Simulation summary

TiGeO3 (space group R-3); r2SCAN; total spin moment: 0.00 μB per formula unit
CoMn (space group P3̄m1); PBEsol (remark: another spin order may be lower); magnetic moment per formula unit: 3.37 μB
LiEuYSe₃ (space group C2/m); r2SCAN; net magnetic moment: 0.00 μB per formula unit
TiNbO₄ (space group I4̄m2); BLYP; net moment: 0.61 μB/formula unit
LaHf3N5 (space group Cmcm); r2SCAN; net magnetic moment: 0.00 μB/formula unit
CaCoNiSi₂ (space group I4̄m2); r2SCAN (remark: the magnetic order is undecided); total spin moment: 0.00 μB/formula unit
olivine-type CaYGaO₄; HSE06; net moment per formula unit: 0.00 μB
LAO (space group Imma); r2SCAN; total spin moment: 0.00 μB per formula unit
magnesium metaborate (space group P2₁); r2SCAN; net magnetic moment: 0.00 μB per formula unit
MnCo₂Ga₃ (space group P4/mmm); MS1 (remark: other calculations of this phase find no net moment); total spin moment per formula unit: 3.02 μB
tetradymite-type Bi₂Te₂Se; r2SCAN+D4; total magnetic moment per formula unit: 0.00 μB
TiAg₂Pt (space group P4/mmm); PBEsol+SOC (remark: another spin order may be lower); total spin moment per formula unit: 0.99 μB
MgCuO₂ (space group Cm); PBEsol; net moment per formula unit: 0.12 μB
Fe₃Ir (space group Pmmn); PBEsol+SOC; total magnetic moment: 0.00 μB per formula unit
Hf₄ZrCo₅ (space group P4/mmm); PBEsol; net moment m per formula unit: 3.12 Bohr magnetons
Mg2Ga2(CN2)5 (space group C2/c); r2SCANh; net magnetic moment: 0.00 μB per formula unit
Co₈Ge (space group C2/m); r2SCAN; total magnetic moment per formula unit: 14.11 μB
Sc₄Be₃Ge₄ (space group C2/m); r2SCAN; magnetic moment: 0.00 μB per formula unit
spinel MgNi₂O₄; r2SCAN+rVV10; total magnetic moment per formula unit: 2.00 μB
Rb2NaMnH6 (space group P-3m1); PBEsol (remark: another spin order may be lower); magnetic moment: 2.0 μB/formula unit
Sc₂TiNi₄Ge₄ (space group Immm); r2SCAN; total spin moment per formula unit: 0.46 μB
MgSb2O6 (space group P-31m); r2SCAN+rVV10; magnetic moment: 0.00 μB per formula unit
FeAu₉Cu₂ (space group P4/mmm); SOGGA (remark: another spin order may be lower); net magnetic moment: 3.10 μB per formula unit
SrCaAu2As2 (space group Pnnm); r2SCAN; total spin moment: 0.00 μB per formula unit
V₄MnNiIrSn (space group Pmm2); r2SCAN; net moment: 0.00 μB/formula unit
Ga₂TaSbO₈ (space group C2/c); r2SCAN; net moment: 0.00 μB/formula unit
La₂CuSbS₅ (space group Ima2); r2SCAN; total magnetic moment per formula unit: 0.00 μB
CaIr₂Si₂ (space group I4/mmm); PBE; net moment m per formula unit: 0.00 Bohr magnetons
La₈Ta₇PO₃₂ (space group P1); r2SCANh; net moment: 0.00 μB/formula unit
aluminum tungstate (space group R32); PBE; total spin moment: 0.00 μB per formula unit
stannite Cu2MnSnS4 (space group I-42m); PBE (remark: other calculations of this phase find no net moment); net moment: 4.91 μB/formula unit
FeNi (space group Pm-3m); PBE; total magnetic moment: 3.52 μB per formula unit